Within r²SCAN, Tb12P3Se10 [P-1, #2] is found to have a shear modulus G of 48 GPa and an elastic modulus (E) of 120 GPa.

GdCoIn5 [P4/mmm] was studied in r²SCAN, where its shear modulus G equals 40.8 GPa, its elastic modulus (E) equals 103 GPa, its Poisson's ratio (μ) equals 0.26, its mass density equals 8.45 g cm⁻³, its B equals 71.7 GPa and its Ranganathan–Ostoja-Starzewski anisotropy index equals 0.08.